At the r2SCAN meta-GGA level, MgNi6ZnN2 [Fm-3m] shows a bulk modulus of 202 GPa.

At the r2SCAN meta-GGA level, tetragonal Ti-Nb-Zn compound Ti2NbZn [P4/mmm] shows a bulk modulus of 110 GPa.

According to PET-OMat-S (machine-learned potential), cubic Hf-Au-Co-Zn compound HfAuCoZn [F-43m] (remark: not the ground state) has a bulk modulus of 142 GPa.

According to r2SCAN meta-GGA, tetragonal Hf2NbSb (hafnium niobium antimonide) [P4/mmm] has a bulk modulus of 134 GPa.

According to DFT (PBEsol), tetragonal Sc-Co-Ga compound Sc5CoGa4 [P4/mmm] has a bulk modulus of 91 GPa.

At the r2SCAN meta-GGA level, orthorhombic La-Pt-Al compound LaPt4Al [Cmmm] shows a bulk modulus of 173 GPa.

According to r2SCAN meta-GGA, tetragonal HoFe2Ge2 (holmium iron germanide) [I4/mmm] has a bulk modulus of 116 GPa.

According to r2SCAN meta-GGA, orthorhombic NaAuO2 (sodium gold oxide) [Cmcm] has a bulk modulus of 50 GPa.

According to r2SCAN meta-GGA, Fe2Rh5Pt [I4/mmm] has a bulk modulus of 248 GPa.

At the r2SCAN meta-GGA level, tetragonal Hf-Ti-Zn-Ga compound HfTiZnGa [I-4m2] shows a bulk modulus of 119 GPa.

At the r2SCAN meta-GGA level, rhombohedral Sr-Ca compound Sr6Ca7 [R-3m] shows a bulk modulus of 15 GPa.

At the r2SCAN meta-GGA level, monoclinic Cu2AlSeS2 [Cc] shows a bulk modulus of 81 GPa.